Calculated properties

We ran r²SCAN on Sc3CNS (P-3m1, no. 164) and found that its energy above hull (E_hull) is 120 meV atom⁻¹, its crystal binding energy relative to isolated atoms is 6.21 eV atom⁻¹, its total DOS at the Fermi energy is 0.27 per eV per atom, its bare Sommerfeld coefficient is 3.78 mJ/(mol K²) and its mass density is 3.84 g/cm3.
When Pd5In2Ga (Pbam, no. 55) is calculated with r²SCAN, the energy above hull (E_hull) is 0.0 meV atom⁻¹, the crystal binding energy relative to isolated atoms is 4.13 eV atom⁻¹, the total DOS at the Fermi energy is 0.38 per eV per atom, the bare Sommerfeld coefficient is 7.12 mJ/(mol K²) and the mass density is 10.79 g/cm3.